{"formula": "Li3Mn2PaSe6", "sg": "C2/m", "xc": "r2SCAN", "Curie-Weiss temperature θCW [K]": -93}
{"formula": "Sr2MnNbO6", "sg": "C2/m", "xc": "r2SCAN+U", "Curie-Weiss temperature θCW [K]": -52}
{"formula": "MgV4O10·4H2O", "sg": "P-1", "xc": "r2SCAN+U", "Curie-Weiss temperature θCW [K]": 12}
{"formula": "Li7OsO6", "sg": "P1", "xc": "r2SCAN", "Curie-Weiss temperature θCW [K]": -69}
{"formula": "Mn3Ga2O8", "sg": "C2/m", "xc": "r2SCAN+U", "Curie-Weiss temperature θCW [K]": 3.1}
{"formula": "Co8O2(TeO6)(AsO4)2", "sg": "P21/c", "xc": "r2SCAN+U", "Curie-Weiss temperature θCW [K]": -79}
{"formula": "SrCa3Mn3TiO12", "sg": "Amm2", "xc": "r2SCAN", "Curie-Weiss temperature θCW [K]": -404}
{"formula": "K2FeP2O7", "sg": "P-421m", "xc": "r2SCAN+U", "Curie-Weiss temperature θCW [K]": -14}
{"formula": "KNaRhF6", "sg": "P312", "xc": "r2SCAN", "Curie-Weiss temperature θCW [K]": -1.6}
{"formula": "Sr2GdRuO6", "sg": "C2/m", "xc": "r2SCAN", "Curie-Weiss temperature θCW [K]": -115}
{"formula": "V2RhPd", "sg": "P4/mmm", "xc": "r2SCAN", "remark": "The state that began with all its spins parallel has lost its moments, and lies 21 meV per spin above this order in r2SCAN, which is far less than parallel spins do in the model. So its spins don't follow the model, and none of these values can be relied on", "Curie-Weiss temperature θCW [K]": -336}
{"formula": "Sr3TiRuO7", "sg": "I4mm", "xc": "r2SCAN", "Curie-Weiss temperature θCW [K]": 358}
{"formula": "CdCoF6", "sg": "R-3", "xc": "r2SCAN+U", "Curie-Weiss temperature θCW [K]": -2.6}
{"formula": "C18H6Mn3O12", "sg": "P21/c", "xc": "r2SCAN+rVV10", "Curie-Weiss temperature θCW [K]": -73}
{"formula": "Mn4P6ON12", "sg": "I-43m", "xc": "r2SCAN", "Curie-Weiss temperature θCW [K]": -334}
{"formula": "K3Mo2Br9", "sg": "P63/m", "xc": "r2SCAN+U+rVV10", "Curie-Weiss temperature θCW [K]": -260}
{"formula": "selenate jarosite RbFe3(SeO4)2(OH)6", "xc": "r2SCAN+U", "Curie-Weiss temperature θCW [K]": -435}
{"formula": "AgIrBr2F4", "sg": "P-1", "xc": "r2SCAN", "Curie-Weiss temperature θCW [K]": -8.4}
{"formula": "GdYScSbO7", "sg": "Imma", "xc": "r2SCAN", "Curie-Weiss temperature θCW [K]": -5.8}
{"formula": "CaEuFeNbO6", "sg": "F-43m", "xc": "r2SCAN+U", "Curie-Weiss temperature θCW [K]": -101}
{"formula": "LaCrGeO5", "sg": "Pbam", "xc": "r2SCAN", "Curie-Weiss temperature θCW [K]": -270}
{"formula": "K3CrO4", "sg": "Fmm2", "xc": "r2SCAN+U", "Curie-Weiss temperature θCW [K]": -4.3}
{"formula": "Fe2AlGe", "sg": "Pm-3m", "xc": "r2SCAN", "Curie-Weiss temperature θCW [K]": -1430}
{"formula": "V4AlSn", "sg": "Cmmm", "xc": "r2SCAN", "remark": "The state that began with all its spins parallel has lost its moments, and lies 31 meV per spin above this order in r2SCAN, which is far less than parallel spins do in the model. So its spins don't follow the model, and none of these values can be relied on", "Curie-Weiss temperature θCW [K]": -913}
{"formula": "K3Cr3TiO8", "sg": "R-3m", "xc": "r2SCAN+U", "Curie-Weiss temperature θCW [K]": -39}
{"formula": "Ag3CrCl7", "sg": "Cm", "xc": "r2SCAN", "Curie-Weiss temperature θCW [K]": 23}
{"formula": "TaFeSi", "sg": "P-62m", "xc": "r2SCAN", "Curie-Weiss temperature θCW [K]": -218}
{"formula": "GdHICl", "sg": "P63mc", "xc": "r2SCAN+rVV10", "Curie-Weiss temperature θCW [K]": -17}
{"formula": "K3Tl3MnBr8", "sg": "R-3m", "xc": "r2SCAN+U+rVV10", "Curie-Weiss temperature θCW [K]": -1.4}
{"formula": "LiFeBr4", "sg": "I-4", "xc": "r2SCAN+U+rVV10", "Curie-Weiss temperature θCW [K]": -29}
{"formula": "Ra3IrO6", "sg": "C2/m", "xc": "r2SCAN", "Curie-Weiss temperature θCW [K]": -158}
{"formula": "CeMn2I8", "sg": "C2/m", "xc": "r2SCAN+U+rVV10", "Curie-Weiss temperature θCW [K]": -116}